r2SCAN+rVV10 run on GaVI2Br (#63) finished: unit-cell volume (Z = 4) = 665.8 Å³
PBEsol+D3 run on Rb2NaInF6 (Fm-3m) finished: unit cell volume = 636.1 Å³, number of formula units Z = 4
DFT (r2SCAN) run on trinickel silicide (Ni3Si) (#194) finished: unit-cell volume (Z = 2) = 83.36 Å³
DFT (r2SCAN) run on BiGaO3 (#173) finished: unit cell volume = 142.5 Å³, number of atoms in the cell = 10